| crystal | space group | theory | bulk modulus [GPa] |
|---|---|---|---|
| Ca$_{3}$PtSn$_{3}$ | C2/m, No. 12 | r2SCAN+rVV10 | 57 |
| ZnSnSe | P3m1, No. 156 | LDA | 63 |